DFT results

formula  space group  functional  result
C8H7IO2Ru  P-1  r2SCAN+D3(BJ)  unit cell volume (Z = 2) 477.5 Å³; volume per atom 12.57 Å³
Ge2Si  P3m1  LDA  unit cell volume 129.5 Å³; number of formula units Z 2
ZnSc2S4  Fd-3m  B3LYP  unit cell volume (56 atoms) 1202 Å³
MnP-type chromium monoarsenide  -  HSE06  unit cell volume (8 atoms) 136.0 Å³
TeSe5  C2  PET-OMAD-S (machine-learned potential)  unit cell volume (12 atoms) 303.2 Å³
Li2MgSiSe4  I-4  r²SCAN  unit cell volume (Z = 2) 380.3 Å³
Hf6Ga2N  P-3m1  r2SCAN+D3(BJ)  unit cell volume (9 atoms) 161.3 Å³
LaRh2B2C  I4/mmm  r²SCAN  unit cell volume 155.7 Å³; number of formula units Z 2; volume per atom 12.97 Å³